Simulation summary

Within PET-OMAD-S (machine-learned potential), Ag<sub>2</sub>GeMgS<sub>4</sub> [P-42m] is found to have a unit-cell volume of 174.3 Å³ and a number of formula units Z of 1.

Within r2SCAN+rVV10, HfI<sub>6</sub>Li<sub>2</sub> [P-31m] is found to have a conventional cell volume (9 atoms) of 296.6 Å³.

As<sub>2</sub>La<sub>6</sub>PtSe<sub>3</sub> [C2/m] was studied in r2SCAN+rVV10, where its volume of the conventional unit cell equals 686.6 Å³ and its number of atoms in the cell equals 24.

Within r2SCAN+D3(BJ), AlGaNP [Pmm2] is found to have a cell volume V of 59.77 Å³ and a number of formula units Z of 1.

H<sub>3</sub>PdYb [Pm-3m] was studied in r²SCAN, where its unit-cell volume (Z = 1) equals 50.15 Å³.

GeHfO<sub>8</sub>SiZr [I-4] was studied in PET-MAD-S 1.6 (machine-learned potential), where its unit-cell volume equals 242.0 Å³, its number of atoms in the cell equals 24 and its volume per atom equals 10.09 Å³.

Au<sub>2</sub>MgScY [I-4m2] was studied in SevenNet-0 (machine-learned potential), where its cell volume (Z = 2) equals 230.6 Å³.

Within GGA-PBEsol, ceria (CeO2) [Fm-3m] is found to have a unit cell volume (12 atoms) of 160.1 Å³ and a volume per atom of 13.34 Å³.

Within r2SCAN+rVV10, C<sub>4</sub>H<sub>13</sub>Na<sub>5</sub>O<sub>16</sub>P<sub>2</sub> [C2/c] is found to have a cell volume V (160 atoms) of 1562 Å³ and a volume per atom of 9.760 Å³.

Within r²SCAN, NdRbS<sub>2</sub> [R-3m] is found to have a unit cell volume (hexagonal axes) of 354.5 Å³ and a number of atoms in the cell of 12.

orthorhombic Ruddlesden–Popper La4310 [Cmce] was studied in r2SCAN+U, where its unit cell volume (68 atoms) equals 835.7 Å³ and its volume per atom equals 12.29 Å³.

Within optB86b-vdW, scandium(III) telluride (Sc<sub>2</sub>Te<sub>3</sub>) [R-3c] is found to have a cell volume (hexagonal axes, 30 atoms) of 895.5 Å³ and a volume per atom of 29.85 Å³.

Within optB86b-vdW, marcasite-type osmium diphosphide [Pnnm] is found to have a cell volume (6 atoms) of 89.10 Å³.

N<sub>4</sub>V<sub>2</sub>Zr [Cmcm] was studied in r²SCAN, where its unit-cell volume (28 atoms) equals 270.8 Å³.

NiB [Cmcm] was studied in SevenNet-l3i5 (machine-learned potential), where its unit-cell volume equals 64.28 Å³, its number of formula units Z equals 4 and its volume per atom equals 8.035 Å³.

Fe5CoIr6 [C2/m] was studied in r²SCAN, where its volume of the unit cell equals 317.8 Å³ and its number of atoms in the cell equals 24.

MnZn<sub>12</sub> [Im-3] was studied in SevenNet-l3i5 (machine-learned potential), where its unit-cell volume (26 atoms) equals 397.3 Å³ and its volume per atom equals 15.28 Å³.

HfO<sub>6</sub>PbSrTi [Pmm2] was studied in PET-MAD-S 1.6 (machine-learned potential), where its unit cell volume equals 133.0 Å³ and its number of formula units Z equals 1.

HfN<sub>5</sub>Ti<sub>4</sub> [Immm] was studied in MACE-MPA-0 (machine-learned potential), where its volume of the unit cell equals 201.2 Å³ and its number of formula units Z equals 2.

As<sub>2</sub>NaRu<sub>2</sub> [I4/mmm] was studied in r2SCAN+rVV10, where its unit-cell volume (10 atoms) equals 176.3 Å³ and its volume per atom equals 17.63 Å³.

Within GGA-PBEsol, BaCaS<sub>2</sub> [R-3m] is found to have a conventional cell volume (hexagonal axes) of 322.7 Å³ and a number of formula units Z of 3.

hafnium disulfide (HfS<sub>2</sub>) [P6<sub>3</sub>mc] was studied in r2SCAN+rVV10, where its volume of the conventional unit cell equals 135.8 Å³ and its number of formula units Z equals 2.

Within r²SCAN, Ga<sub>3</sub>Pd<sub>4</sub>Sm<sub>2</sub> [C2/m] is found to have a volume of the unit cell of 331.0 Å³, a number of atoms in the cell of 18 and a volume per atom of 18.39 Å³.

CaLaYO4 [Cmc21] was studied in r²SCAN, where its cell volume (Z = 4) equals 415.2 Å³.

Within r2SCAN+rVV10, Se<sub>5</sub>Sr<sub>4</sub>Y [I4/m] is found to have a unit-cell volume (Z = 2) of 571.4 Å³.

CuTh<sub>2</sub> [I4/mcm] was studied in r²SCAN, where its cell volume (Z = 4) equals 305.4 Å³ and its volume per atom equals 25.45 Å³.

In<sub>2</sub>NP [P4/mmm] was studied in GGA-PBEsol, where its conventional cell volume equals 66.75 Å³ and its number of atoms in the cell equals 4.

Within r²SCAN, Ge<sub>3</sub>Ni<sub>2</sub>Sc<sub>2</sub> [Cmcm] is found to have a conventional cell volume (28 atoms) of 439.9 Å³.

scandium tantalate (ScTaO<sub>4</sub>) [I4<sub>1</sub>/a] was studied in LDA, where its cell volume V equals 248.1 Å³ and its number of formula units Z equals 4.

Within r²SCAN, LuZn<sub>12</sub> [I4/mmm] is found to have a unit cell volume (26 atoms) of 386.9 Å³ and a volume per atom of 14.88 Å³.

Within GGA-PBEsol, Ge<sub>2</sub>SnTe<sub>3</sub> [P4/mmm] is found to have a unit cell volume of 332.2 Å³ and a number of atoms in the cell of 12.

B<sub>2</sub>Cr<sub>3</sub>Fe [F222] was studied in r²SCAN, where its unit cell volume (Z = 8) equals 441.6 Å³.